Task: estimate the G0W0@r2SCAN, with the vacuum from r2SCAN result for the (101) surface of Zn2PI (I-42d).
Answer: surface ionisation energy by G0W0 6.54 eV and surface electron affinity by G0W0 3.47 eV